At the HLE16 level, FrKCl$_2$ (R$\bar{3}$m, #166) (remark: doubtful) shows a hole conductivity effective mass (directional harmonic mean) of 2.968 m_0.
According to DFT-r2SCAN, Al5Ga2P6As (R3m) (at 3 GPa) has a hole conductivity effective mass (directional harmonic mean) of 0.405 m_0.
At the DFT-r2SCAN level, Hg2TlAlCl4 (Cm) shows a hole conductivity effective mass (directional harmonic mean) of 0.267 m_0.
According to DFT (LDA), PNO2F6 (C2/m) (at 2 GPa) has a hole conductivity effective mass (directional harmonic mean) of 5.091 m_0.
According to TASK, CS2 (P42/mnm) (remark: doubtful) has a hole conductivity effective mass (directional harmonic mean) of 1.378 m_0.
According to DFT-r2SCAN, BaCd$_2$S$_3$ (Immm, #71) (remark: doubtful) has a hole conductivity effective mass (directional harmonic mean) of 0.601 m_0.
According to DFT (LDA), C$_2$F$_6$Hg$_2$O$_6$S$_2$ (P$\bar{1}$, #2) (remark: doubtful) has a hole conductivity effective mass (directional harmonic mean) of 4.171 m_0.
According to DFT-PBEsol, lithium hexafluorotitanate (Li$_2$TiF$_6$) (P$\bar{3}$1m, #162) (remark: doubtful) has a hole conductivity effective mass (directional harmonic mean) of 2.101 m_0.